r2SCAN+SOC predicts that Ti₆CSb₂ [#189] has a density of states N(E) averaged over approximately E_F ± 0.2 eV of 0.854 states/eV per atom. DFT (r2SCAN) gives PtInF₆ [#2] a DOS effective mass m_d* of the conduction band of 2.3 m_0, a 300 K effective density of conduction-band states N_C of 8.7e+19 cm^-3, a gap to the next-higher conduction band in the same spin channel of 0.49 eV, an effective hole mass of 28 m_0, a density-of-states mass m_d* for holes of 15 m_0 and an effective valence band density of states (300 K) of 1.5e+21 cm^-3. DFT (r2SCAN) gives Y₆As₃P₂Te [#12] an elastic constant C44 of 80.9 GPa, an elastic constant C55 of 49.9 GPa, an elastic constant C66 of 46.0 GPa, an elastic constant C15 of 16.8 GPa, an elastic constant C25 of -8.4 GPa and an elastic constant C35 of -7.3 GPa. r2SCAN+U gives CuMnPtO6 [C2/c] a density of states at the Fermi energy of 0.25 per eV per atom.